DFT results

Compound; Space group; Method; Remark; Result
1T-TaS₂ contact to ML WSi₂N₄; -; r2SCAN+rVV10 with HSE06 band edges; this method failed a lab check: a barrier's change between two contacts, against spectra; "electron barrier 2.168 eV; hole barrier 0.526 eV"
Rb₂TcI₂Br₄; C2/m; r2SCAN+rVV10; -; energy of formation -1.18 eV/atom